Computed values

Formula & Symmetry & Method & Result \\
\hline
Ag2AlF6 & Pnnn & r2SCAN meta-GGA & volume of the conventional unit cell (36 atoms) 490.7 Å³ \\
CuMgO2 & P3m1 & DFT (PBEsol) & volume of the conventional unit cell (8 atoms) 92.19 Å³; volume per atom 11.52 Å³ \\
Ir$_{2}$CoRuSi$_{2}$ & P3m1 & r2SCAN meta-GGA & volume of the conventional unit cell (Z = 2) 154.6 Å³; volume per atom 12.88 Å³ \\
LiCe$_{5}$S$_{8}$ & I$\bar{4}$ & r2SCAN meta-GGA & volume of the conventional unit cell 641.5 Å³; number of formula units Z 2; volume per atom 22.91 Å³ \\
ordered Sc$_{3}$Al$_{0.5}$Ga$_{0.5}$Si$_{2}$ & C2/m & r2SCAN meta-GGA & volume of the conventional unit cell 448.4 Å³; number of atoms in the cell 24 \\
CaNdScO$_{4}$ & Pnma & r2SCAN meta-GGA & volume of the conventional unit cell 376.0 Å³; number of atoms in the cell 28 \\
NaAlSe$_{2}$ & I$\bar{4}$2d & PET-OMAD-S (machine-learned potential) & volume of the conventional unit cell 413.0 Å³; number of formula units Z 4; volume per atom 25.81 Å³ \\
TiMoSi$_{2}$ & Pnma & r2SCAN meta-GGA & volume of the conventional unit cell 694.1 Å³; number of atoms in the cell 48 \\
Te & Pm-3m & DFT (PBEsol) & volume of the conventional unit cell (1 atom) 31.28 Å³ \\
W3MoSe5STe2 & Pm & PBE+D3(BJ) & volume of the conventional unit cell 248.6 Å³; number of atoms in the cell 12 \\
BaSrMg$_{4}$In$_{2}$Ga$_{2}$ & Amm2 & MS-B86bl & volume of the conventional unit cell 550.0 Å³; number of formula units Z 2 \\
Be3VO4 & Pm-3m & DFT (PBEsol) & volume of the conventional unit cell (8 atoms) 58.23 Å³ \\
W2Ru3Al3 & Amm2 & r2SCAN meta-GGA & volume of the conventional unit cell 229.7 Å³; number of formula units Z 2 \\
infinite-layer YNiO2 & P4/mmm & optPBE-vdW & volume of the conventional unit cell 46.98 Å³; number of atoms in the cell 4 \\
Ba$_{5}$SrZn$_{6}$ & Cmmm & r2SCAN meta-GGA & volume of the conventional unit cell (24 atoms) 795.4 Å³ \\
VNbO$_{4}$ & P$\bar{4}$m2 & PET-OMat-S (machine-learned potential) & volume of the conventional unit cell 62.71 Å³; number of atoms in the cell 6 \\
MgZnO2 & Pmc21 & r²SCAN+D3(BJ)-ATM & volume of the conventional unit cell 93.72 Å³; number of formula units Z 2; volume per atom 11.71 Å³ \\
face-centered cubic metallic rhodium & - & DFT (PBEsol) & volume of the conventional unit cell (4 atoms) 54.13 Å³ \\
BeZnSe2 & I-42d & PET-MAD-S 1.6 (machine-learned potential) & volume of the conventional unit cell 315.8 Å³; number of formula units Z 4 \\
Ti4GaC2S & P-6m2 & TM & volume of the conventional unit cell 103.5 Å³; number of atoms in the cell 8; volume per atom 12.94 Å³ \\
YInAlN$_{3}$ & P3m1 & r2SCAN meta-GGA & volume of the conventional unit cell (Z = 1) 71.05 Å³; volume per atom 11.84 Å³ \\
Gd6FeTe2 & P-62m & r2SCAN meta-GGA & volume of the conventional unit cell 251.0 Å³; number of atoms in the cell 9 \\
Mg2Zn4Se4TeS & Cm & vdW-DF3-opt2 & volume of the conventional unit cell (24 atoms) 584.2 Å³ \\
Si$_{5}$Ge$_{3}$Sn$_{2}$ & Cm & r2SCAN meta-GGA & volume of the conventional unit cell 469.4 Å³; number of formula units Z 2 \\